Calculated properties

crystal	symmetry	method	remark	result
SrBiCuS3	Cmcm	r²SCAN	-	volume of the conventional unit cell (24 atoms) 545.0 Å³
CaY4ReIr2AlH24	P3m1	r²SCAN	-	volume of the conventional unit cell (Z = 1) 334.6 Å³
MoFe6Co	P-6m2	vdW-DF-cx	-	volume of the conventional unit cell 85.58 Å³; number of formula units Z 1
Sr2PuHfO6	C2/m	r2SCAN+U	-	volume of the conventional unit cell (20 atoms) 295.2 Å³; volume per atom 14.76 Å³
Ga3AlN4	I-42m	PBEsol+D3(BJ)	-	volume of the conventional unit cell 177.1 Å³; number of formula units Z 2; volume per atom 11.07 Å³
ScNi2Pt9CuZn3	Pmmm	r²SCAN	-	volume of the conventional unit cell 228.5 Å³; number of atoms in the cell 16
MgZnHF3	Cmcm	PET-MAD-S 1.6 (machine-learned potential)	-	volume of the conventional unit cell (24 atoms) 257.3 Å³
BiO2	Fm-3m	SCAN	-	volume of the conventional unit cell 162.4 Å³; number of atoms in the cell 12
Hg4Sn4S2Te5Se	P2/m	PET-OMat-S (machine-learned potential)	-	volume of the conventional unit cell 451.4 Å³; number of atoms in the cell 16; volume per atom 28.21 Å³
MnCo2Ga3	P4/mmm	HSE	doubtful	volume of the conventional unit cell (6 atoms) 80.07 Å³
Ac2NiNpO8	P-1	r2SCAN+U	-	volume of the conventional unit cell 180.0 Å³; number of formula units Z 1
CsWF6	P-1	r2SCAN+U	-	volume of the conventional unit cell (8 atoms) 144.4 Å³
VSn2	Fddd	GGA-PBE	-	volume of the conventional unit cell (48 atoms) 984.9 Å³; volume per atom 20.52 Å³
Cu2CdSnSSe3	Cm	r²SCAN	-	volume of the conventional unit cell 378.6 Å³; number of formula units Z 2
Hf3ZrTi2Au3Cu3	Cmm2	r²SCAN	-	volume of the conventional unit cell 414.7 Å³; number of formula units Z 2
monoclinic WO3	P21/c	GGA-PBEsol	-	volume of the conventional unit cell 437.9 Å³; number of atoms in the cell 32
HfZr2SnTe8	P2/m	HSE06+D3(BJ)	-	volume of the conventional unit cell (12 atoms) 346.2 Å³
SnCl3	C2/m	r2SCAN+D3(BJ)	-	volume of the conventional unit cell (Z = 4) 549.0 Å³
B2 PdCu	Pm-3m	PET-MAD-S 1.6 (machine-learned potential)	-	volume of the conventional unit cell 26.49 Å³; number of formula units Z 1
RuRh2Zn	P4/mmm	GGA-PBEsol	-	volume of the conventional unit cell 53.32 Å³; number of formula units Z 1
CsAgS3	C2/c	GGA-PBEsol	-	volume of the conventional unit cell (20 atoms) 536.7 Å³
MgAuZnGa	R3m	r²SCAN	-	volume of the conventional unit cell (hexagonal axes) 217.6 Å³; number of formula units Z 3; volume per atom 18.13 Å³
Ag3Cu2Al3	P3m1	EAM (force field)	-	volume of the conventional unit cell 126.3 Å³; number of atoms in the cell 8
hcp Ba	P63/mmc	GGA-PBEsol	-	volume of the conventional unit cell (2 atoms) 116.7 Å³
NbCoSi	F-43m	GGA-PBEsol	-	volume of the conventional unit cell (12 atoms) 173.3 Å³; volume per atom 14.44 Å³
TiTa2O7	P-1	r2SCAN+rVV10	-	volume of the conventional unit cell 229.0 Å³; number of atoms in the cell 20
hcp Zn	P63/mmc	GGA-PBEsol	-	volume of the conventional unit cell 28.35 Å³; number of atoms in the cell 2; volume per atom 14.18 Å³
Heusler ScPd2Sn	Fm-3m	MS2	-	volume of the conventional unit cell 276.4 Å³; number of atoms in the cell 16
GaAlNP	R3m	BLYP+D3(BJ)	-	volume of the conventional unit cell (hexagonal axes) 190.3 Å³; number of atoms in the cell 12
ThRe2SiC	Cmcm	r²SCAN	-	volume of the conventional unit cell (Z = 4) 324.2 Å³; volume per atom 16.21 Å³
InS	Pnnm	optB88-vdW	-	volume of the conventional unit cell (8 atoms) 196.9 Å³
Li5CuSb2S8	P1	GGA-PBEsol	-	volume of the conventional unit cell (16 atoms) 336.2 Å³